1. SrPd₂As₂ (strontium palladium arsenide) (P4/mmm): r²SCAN total magnetic moment per atom 0.00 Bohr magnetons per atom
2. Ni-Pd-Pt compound NiPd₂Pt₂ (R3̄m): r²SCAN total magnetic moment per atom 0.47 Bohr magnetons per atom
3. Ni-Ag-Au compound NiAg₆Au₁₇ (Immm): r²SCAN total magnetic moment per atom 0.01 Bohr magnetons per atom
4. Cr-Co-Ga compound Cr₃Co₂Ga₂ (R3m): r²SCAN total magnetic moment per atom 0.00 Bohr magnetons per atom
5. D019 MgCd3 (P63/mmc): r²SCAN total magnetic moment per atom 0.00 Bohr magnetons per atom
6. BaLa5Ir3 (C2/m): r²SCAN (remark: the magnetic order is undecided) total magnetic moment per atom 0.00 Bohr magnetons per atom
7. Li₃NiFe₃O₈ (lithium nickel iron oxide) (R3̄m): r2SCAN+U total magnetic moment per atom 0.00 Bohr magnetons per atom
8. Gd-In compound Gd₂In (P6₃/mmc): r²SCAN (remark: the magnetic order is undecided) total magnetic moment per atom 5.11 Bohr magnetons per atom
9. MgAl₂SnN₄ (magnesium aluminum tin nitride) (I4̄2m): r²SCAN total magnetic moment per atom 0.00 Bohr magnetons per atom
10. CsAgInBr₆ (cesium silver indium bromide) (C2): r2SCAN+rVV10 total magnetic moment per atom 0.00 Bohr magnetons per atom
11. Ti₄ON (I4₁md): r²SCAN total magnetic moment per atom 0.00 Bohr magnetons per atom
12. Hf₂ZrN (hafnium zirconium nitride) (C2/c): r²SCAN total magnetic moment per atom 0.00 Bohr magnetons per atom
13. Tl₂CeOs₃O₁₂ (thallium cerium osmium oxide) (R3̄m): r²SCAN total magnetic moment per atom 0.00 Bohr magnetons per atom
14. cementite (Fe₃C) (Pnma): r²SCAN total magnetic moment per atom 1.75 Bohr magnetons per atom [lab value: saturation moment per atom = 1.2 μB (cementite, 291 K, average per Fe atom at 18 C)]
15. SrCa₂N₂ (strontium calcium nitride) (P3̄m1): r2SCAN+rVV10 total magnetic moment per atom 0.00 Bohr magnetons per atom
16. BiGaCrO6 (P42nm): r²SCAN total magnetic moment per atom 0.00 Bohr magnetons per atom